Calculated properties

| compound | symmetry | theory | remark | result |
|---|---|---|---|---|
| orthorhombic Th₂ZnN₃ | Immm, no. 71 | MACE-MPA-0 (machine-learned potential) | - | unit cell volume (12 atoms) 178.9 Å³ |
| tetragonal Sr₂Rh₂GeSi | P4mm, no. 99 | DFT (LDA) | doubtful: it relaxed to a cell whose proportions differ from the given one's by over 8% | unit cell volume 135.5 Å³; number of formula units Z 1 |
| cubic NiBe | Pm3̄m, no. 221 | DFT-PBEsol | - | unit cell volume 17.24 Å³; number of formula units Z 1 |
| monoclinic Mg₂ZrGeN₄ | Cm, no. 8 | optB88-vdW | - | unit cell volume (16 atoms) 251.8 Å³ |
| Cd29In2Se24S8 | P-42m | r2SCAN+rVV10 | - | unit cell volume 1739 Å³; number of atoms in the cell 63; volume per atom 27.60 Å³ |
| rhombohedral La₂Pd₁₇ | R3̄m, no. 166 | DFT-r2SCAN | - | unit cell volume (hexagonal axes, Z = 3) 974.7 Å³ |
| Ti₃C₂Ge MAX phase | - | DFT-PBEsol | - | unit cell volume (12 atoms) 144.0 Å³ |
| tetragonal VRu₄Ge₃ | I4/mmm, no. 139 | DFT-PBEsol | - | unit cell volume (Z = 2) 214.0 Å³; volume per atom 13.38 Å³ |
| 1T-SnSSe | - | DFT (LDA) | - | unit cell volume (Z = 1) 69.17 Å³ |
| tetragonal WCu₄ | I4/mmm, no. 139 | PET-MAD-S 1.6 (machine-learned potential) | - | unit cell volume (10 atoms) 123.9 Å³ |
| HfNi4As2 | P42/mnm | DFT-r2SCAN | - | unit cell volume 182.3 Å³; number of formula units Z 2 |
| trigonal Hf₃WSi₂C₆ | P3m1, no. 156 | DFT-PBEsol | - | unit cell volume 160.6 Å³; number of atoms in the cell 12; volume per atom 13.39 Å³ |
| UTi2O6 | C2/m | DFT-r2SCAN | - | unit cell volume 225.6 Å³; number of formula units Z 2 |
| monoclinic K₂SnHfSe₄ | P2/m, no. 10 | SevenNet-l3i5 (machine-learned potential) | - | unit cell volume (8 atoms) 232.9 Å³ |
| monoclinic SnGeSi₈C₂ | Cm, no. 8 | HSE12s | - | unit cell volume 426.7 Å³; number of atoms in the cell 24 |
| rock-salt YC | - | DFT-r2SCAN | - | unit cell volume 131.7 Å³; number of atoms in the cell 8 |